Task: estimate the r2SCAN meta-GGA result for Sc3NiIn (P63/mmc).
Answer: formation energy -0.38 eV per atom

Task: estimate the r2SCAN+rVV10 result for NiAs-type titanium monoselenide ((11-20)-plane biaxial strain: -2%).
Answer: density of states within about 0.2 eV of the Fermi level 0.590 states/eV per atom, energy relative to the unstrained cell 9.338 meV/atom and mean in-plane stress, positive in tension -4.425 GPa

Task: estimate the r2SCAN+rVV10 shifted to the HSE06 gap result for Cl10NRb3Ta2 (I4/mmm, no. 139).
Answer: onset of direct absorption at 1 per μm 4.10 eV, computed onset above band gap 0.19 eV, onset of direct absorption at 10 per μm 4.13 eV, direct absorption at 589 nm 0.00 per μm and efficiency of an ideal solar cell 0.5 μm thick by direct absorption 0.0 %

Q: What does r2SCAN meta-GGA give for InMgPd4 (Cmmm, no. 65)?
A: The reflectance (450 nm) is 49 %, the reflectance (550 nm) is 56 %, the reflectance (633 nm) is 62 % and the reflectance (650 nm) is 62 %.

Q: What does r2SCAN+U give for olivine-type lithium manganese arsenate?
A: The electrons per atom (filled shells, Mn 3d) is 5.2, the band centre from the valence band top (filled shells, Mn 3d) is -2.05 eV, the electrons per atom (filled shells, As 4s) is 0.5, the band centre from the valence band top (filled shells, As 4s) is -9.46 eV, the electrons per atom (filled shells, As 4p) is 1.2 and the band centre from the valence band top (filled shells, As 4p) is -5.97 eV.

Q: What does r2SCAN meta-GGA give for Fe8Nb3Ni (R3m, no. 160)?
A: The mean Bader charge (Nb) is 0.98 e, the mean Bader charge (Fe) is -0.33 e and the mean Bader charge (Ni) is -0.30 e.

Q: What does DFT (PBEsol) give for NiRhTe (F-43m, no. 216) (remark: doubtful)?
A: The formation energy is -0.01 eV per atom.

Q: What does r2SCAN meta-GGA give for Ba2O6OsPr (Fm-3m, no. 225) (remark: 4f levels left out)?
A: The energy above hull is 0.0 meV/atom, the density is 7.39 g/cm³, the net moment without 4f moments is 0.00 μB per formula unit and the formation energy with spin-orbit coupling is -2.633 eV/atom.